| Crystal | Space group | Case | Method | Remark | Result |
|---|---|---|---|---|---|
| Ga₂CoSm | #65 | - | r2SCAN | - | C11 177 GPa; C12 56.1 GPa; C13 48.6 GPa; C22 187 GPa; C23 73.8 GPa; C33 137 GPa |
| AuNiPd₂(11-20) | #166 | slab thickness = 9.6 Å | HSE06 | doubtful: the cells may be in different spin or electronic states, so their differences needn't come from the stated change | total magnetic moment per atom 0.4 μ_B/atom |
| HgB2GeO6 | R-3 | -2.25% biaxial strain in the (11-20) plane | LDA | - | calculated band gap E_g 2.3 eV |
| ZrCuZn3 | P21/m | - | r2SCAN | - | calculated band gap E_g 0.0 eV |
| Al₂Ti₆C | #225 | - | PBEsol | - | enthalpy of formation -0.4 eV/atom |
| CaYbCN₂Cl₂ | #8 | - | r2SCAN | - | electron effective mass for density of states calculations 3.7 m0; effective DOS N_c (T = 300 K) 1.8e+20 cm^-3; energy separation to the next conduction band 0.48 eV; valence band DOS mass 48 m0; effective DOS N_v (T = 300 K) 8.3e+21 cm^-3; energy separation ΔE to the next valence band 0.00 eV |
| Ta₃ScCa₃N₈ | #166 | - | r2SCAN | - | bulk modulus B 178 GPa |
| Hg7Cd24GeSe32 | P-43m | no spin | r2SCAN+rVV10 | - | V/N 29 Å³/atom |
| wolframite InTaO4 | P2/c | +1% biaxial strain in the (010) plane | CHGNet 0.3.0+D3(BJ) (machine-learned potential) | - | strain energy per atom 1.500 meV/atom; half-trace of the in-plane stress tensor (compression negative) 1.949 GPa |
| rock-salt PbTe | Fm-3m | Tm on Pb's site, in the growth that favours it most | r2SCAN+rVV10 with HSE06 band edges | - | formation energy at the VBM for charge state +1 -0.76 eV; formation energy at the VBM for charge state 0 0.39 eV |
| NaK₃Si₄ | #14 | - | HSE06 | - | electronic part of the relative permittivity (ε_el) 5.50; index of refraction (n) 2.35; optical birefringence 0.086; reflectivity below the band gap 0.162; electronic polarizability volume 35.2 Å³ per formula unit |
| TlLiNaF₅ | #15 | - | r2SCAN shifted to the HSE06 gap | - | static index of refraction (electronic only) 1.47; electronic part of the relative permittivity (ε_el) 2.17; refractive index n (λ = 589 nm) 1.49; optical birefringence (λ → ∞) 0.034; optical anisotropy Δn (589 nm) 0.036; Abbe's number 46 |
| Bi₃BaO₄SeBr | #129 | - | r2SCAN with the gap of HSE06, with independent particles | - | extinction coefficient κ of the film at a wavelength of 248 nm 1.56; optical constant n of the film at a wavelength of 248 nm 3.03 |
| epsilon-ZnO₂H₂ | - | - | r2SCAN | - | first moment of the normalized zinc partial phonon density of states 178 1/cm; first moment of the normalized oxygen partial phonon density of states 427 1/cm; first moment of the normalized hydrogen partial phonon density of states 1697 1/cm |
| Ba2Eu3Si7 | P-62m | - | r2SCAN | - | ⟨q_Bader⟩(Ba) 1.17 e; ⟨q_Bader⟩(Eu) 1.23 e; ⟨q_Bader⟩(Si) -0.86 e |
| TaFeCaO₅ | #15 | - | r2SCAN+U | elastically unstable | C46 49.6 GPa |
| Mn₃Cu₂O₈ | #12 | - | HSE06 | - | enthalpy of formation -1.4 eV/atom |
| Cu₅PtPd₄ | #123 | - | r2SCAN | - | bare conduction-electron plasma energy E_p 5.78 eV; minimum Drude plasma frequency over polarization directions 5.46 eV; localized surface plasmon resonance quality factor −ε_1/ε_2 at 633 nm 0.40; solar absorptance α_s (opaque) 35 %; fraction of daylight transmitted by a 10-nm-thick film 25 %; hyperbolic bandwidth 0.00 eV |
| C₁₃H₁₄N₄O₃S | #2 | - | r2SCAN+rVV10 shifted to the HSE06 gap | - | static index of refraction (electronic only) 1.76; electronic part of the relative permittivity (ε_el) 3.09; refractive index n (λ = 589 nm) 1.80; optical birefringence (λ → ∞) 0.349; optical anisotropy Δn (589 nm) 0.392; Abbe's number 23 |
| LiNbO3-type TiZnO₃ | - | Mn atom occupying a Zn lattice site, 25% Mn substitution | AK13 | - | total magnetic moment per cell 5.003 Bohr magnetons; maximum local spin moment 4.542 Bohr magnetons |
| ZrCdLi₂Se₄ | #10 | - | r2SCAN | - | distance to the convex hull 59 meV/atom; atomisation energy per atom 3.79 eV/atom; volumetric mass density 5.15 g/cm3 |
| ReRb₂Br₅Cl | #107 | - | r2SCAN+rVV10 shifted to the HSE06 gap | - | real part of the refractive index at 589 nm with the electric field perpendicular to c 2.06; RI at 589 nm (along c) 2.01 |
| Lu(10-10)/tetragonal BaTiO₃(100) | - | - | r2SCAN+rVV10 with HSE06 band edges | this method failed a lab check: a barrier's change between two metals on one substrate | n-type Schottky barrier 0.02 eV; p-type Schottky barrier 3.27 eV |
| Ag4RhF7 | C2/m | - | r2SCAN | - | calculated band gap E_g 0.5 eV |